Co3Ru (P-6m2), (10-10) surface / DFT (r2SCAN) / surface energy γ 2.26 J/m2
wolframite-type ScNbO4(11-1) surface (P2/c, #13) / DFT (r2SCAN) / surface energy γ 1.06 J/m2
Pt8Al (I4/mmm), (100) surface, 12.4 Å film / hybrid DFT (HSE06) (remark: doubtful: it includes the strain energy of another functional's geometry) / surface energy γ 2.21 J/m2
SrCuSb(11-20) surface (P63/mmc, #194), 6.7 Å thick film / DFT (r2SCAN) / surface energy γ 0.88 J/m2
AgCuZn2(100) surface (I-4m2, #119), 5.6 Å thick film / r2SCAN+SOC / surface energy γ 1.24 J/m2
CaSn2Te3 (P-3m1), (10-10) surface, 11.6 Å film / DFT (r2SCAN) / surface energy γ 0.39 J/m2
Ba4Au2BiSb(100) surface (P4/mmm, #123) / r2SCAN+rVV10 / surface energy γ 0.61 J/m2
In4GeS4(100) surface (Pa-3, #205), outermost layer S, subsurface 2 In / DFT (r2SCAN) / surface energy γ 0.64 J/m2
MgLa2(001) surface (Cmcm, #63), 5.7 Å thick film / HSE12s (remark: doubtful: it includes the strain energy of another functional's geometry) / surface energy γ 0.73 J/m2
NaAlGe(100) surface (P4/nmm, #129), outermost layer NaAlGe, subsurface NaAlGe / DFT (r2SCAN) / surface energy γ 0.61 J/m2
Ag2HgGeSe2S2(001) surface (C2, #5) / DFT (r2SCAN) / surface energy γ 0.28 J/m2
RuPS (P21/c), (001) surface, ending in P over S / DFT (r2SCAN) / surface energy γ 1.15 J/m2
Ba4Ce2In2O11(010) surface (Pm, #6) / DFT (r2SCAN) / surface energy γ 0.82 J/m2
SrMg2F6(10-11) surface (P-31m, #162), 13.6 Å thick film / GAM (remark: doubtful: it includes the strain energy of another functional's geometry) / surface energy γ 0.52 J/m2
Zr2TiN(011) surface (Immm, #71) / DFT (r2SCAN) / surface energy γ 2.18 J/m2
Cd2Ge2AsP3 (C2), (210) surface / DFT (r2SCAN) / surface energy γ 0.71 J/m2
OsSn (P213), (110) surface / DFT (r2SCAN) (remark: may be polar) / surface energy γ 1.19 J/m2
Ag2ZnSiTe4 (I-4), (001) surface / r2SCAN+rVV10 (remark: may be polar) / surface energy γ 0.54 J/m2
Pd2CuIn(100) surface (I4/mmm, #139), 6.1 Å thick film / optB88-vdW (remark: doubtful: it includes the strain energy of another functional's geometry) / surface energy γ 1.36 J/m2
Cd31SnSe24S8(110) surface (Cm, #8) / DFT (r2SCAN) / surface energy γ 0.29 J/m2
Cr2AlC MAX phase (P63/mmc), (20-23) surface / DFT (r2SCAN) / surface energy γ 2.16 J/m2
Nb2Pd (I4/mmm), (101) surface / DFT (r2SCAN) / surface energy γ 1.97 J/m2
CaCo2B2N(100) surface (I4/mmm, #139), 3.4 Å thick film / PBEsol+SOC (remark: doubtful: it includes the strain energy of another functional's geometry) / surface energy γ 2.26 J/m2
Li2MgSi4Se2S2(0001) surface (P-3m1, #164) / r2SCAN+rVV10 / surface energy γ 0.28 J/m2